First-principles data

BaIn2Te2S2 (Cccm), (011) surface, ending in Te over S / r2SCAN+rVV10 / half the trace of the surface stress tensor (tensile positive) 0.6 N/m
Sc$_2$SbSe (Pnma, orthorhombic), (101) surface plane, terminated by Se over Sc / DFT-r2SCAN / half the trace of the surface stress tensor (tensile positive) 0.9 N/m
RhNbSi (Pnma, orthorhombic), (210) surface plane, terminated by Si over Nb / DFT-r2SCAN / half the trace of the surface stress tensor (tensile positive) 2.8 N/m
Ba3Al2P4 (Pnma), (011) surface, ending in Ba over AlP / r2SCAN+rVV10 / half the trace of the surface stress tensor (tensile positive) 0.9 N/m